Formula	Space group	Functional	Volume of the unit cell (Z = 2) [Å³]	Volume per atom [Å³]
SrRhSb	P63/mmc	r²SCAN	159.8	26.63